DFT results

PBE run on Cr2PdB (I-4) finished: volume of the conventional unit cell = 353.6 Å³, number of formula units Z = 8
MACE-MPA-0 (machine-learned potential) run on CdZnMn4O8 (F222) (remark: doubtful) finished: unit cell volume = 678.0 Å³, number of formula units Z = 4
r2SCAN+rVV10 run on Ta4Re (R-3m) finished: conventional cell volume (hexagonal axes, Z = 3) = 255.4 Å³, volume per atom = 17.03 Å³
r2SCAN run on InBi (P4_2/mnm) finished: unit cell volume = 326.3 Å³, number of formula units Z = 4, volume per atom = 40.79 Å³
PBEsol run on YPd (Cmcm) finished: unit-cell volume = 172.6 Å³, number of atoms in the cell = 8
r2SCAN+U+rVV10 run on KCoVCl6 (C2) finished: unit cell volume (Z = 2) = 461.9 Å³
revTPSS run on C54 TiSi2 finished: conventional cell volume = 330.5 Å³, number of formula units Z = 8
PET-OMat-S (machine-learned potential) run on Mn3Co (Pm-3m) finished: unit-cell volume (4 atoms) = 44.59 Å³